When a 2D slab of monoclinic Bi<sub>3</sub>SbTe<sub>6</sub> (space group No. 6) (thickness 1 layer) is calculated with SevenNet-0+D3(BJ) (machine-learned potential), the cleavage energy E<sub>cl</sub> is 0.43 J/m^2. We ran r²SCAN on monoclinic La<sub>2</sub>ZnSnO<sub>6</sub> (space group No. 14) and found that its average volume per atom is 13.1 Å³/atom. When LiYSiO4 (space group Pbcn) is calculated with HSE, the calculated E<sub>gap</sub> is 6.95 eV. In experiments on DyBO3 (χ-DyBO3 (triclinic), P-1), the density is 7.113 g/cm³ (polymorph made under high pressure). When orthorhombic DyBO<sub>3</sub> (space group No. 40) is calculated with r2SCAN+rVV10, the mass density is 6.34 g/cm^3 and the energy relative to competing phases is 101 meV/atom. When rhombohedral ZrSiC<sub>2</sub> (space group No. 160) is calculated with PET-MAD-S 1.6+D3(BJ) (machine-learned potential), the E<sub>form</sub> is -0.05 eV per atom. When tetragonal LuCd<sub>2</sub>Sn (space group No. 123) is calculated with r2SCAN+rVV10, the mass density is 9.61 g/cm^3, the energy relative to competing phases is -34 meV/atom, the E<sub>coh</sub> is 3.07 eV per atom and the N(E<sub>F</sub>) is 0.27 per eV per atom. We ran r²SCAN on tetragonal Rb<sub>2</sub>Mn<sub>6</sub>CuP<sub>5</sub> (space group No. 107) and found that its site magnetic moment (max.) is 3.81 Bohr magnetons, its spontaneous magnetization is 0.00 T, its Fermi-level spin polarization magnitude is 0.0 % and its energy advantage of parallel spin alignment over the best alternative arrangement is -390 meV per magnetic atom. When orthorhombic TlHgF<sub>3</sub> (space group No. 63) is calculated with r²SCAN, the net magnetic moment μ is 0.00 μB/atom.